DFT results

[PBE] CsCl-type RhIn: DOS near EF (about ±0.2 eV) = 0.575 states/eV per atom, average electron speed at the Fermi level = 3.747 10⁵ m/s
[rev-vdW-DF2] SiHCl (space group P21/m, monoclinic): calculated energy gap = 2.3 eV
[VASP (PBEsol with hybrid band edges)] germanium containing 10^20.3 gallium atoms per cm³ and grown at 750 °C: base-10 logarithm of the hole concentration per cm³ = 20.30, acceptor ionisation energy = 0.00817 eV
[r²SCAN] Th2Pa7Co6 (space group R-3, rhombohedral): crystallographic density Dx = 13.56 g/cm3, cohesive energy Ec = 5.77 eV per atom, N(EF) = 1.107 per eV per atom
[HSE06] K(PF6)Kr (space group F-43m): calculated smallest direct gap = 8.77 eV
[PBEsol] RuZr3N4 (space group I4/mmm, tetragonal) (remark: without LO-TO splitting): top zone-centre optical mode = 581 cm^-1
[PBEsol] InGaPAs (space group Cm, monoclinic): ω_max(Γ) of the simulation cell = 315.8 cm^-1
[r²SCAN's bands with HSE06's correction to the gap (with spin-orbit coupling)] gold(I) chloride (space group I41/amd, tetragonal): calculated band-gap energy (incl. SOC) = 1.97 eV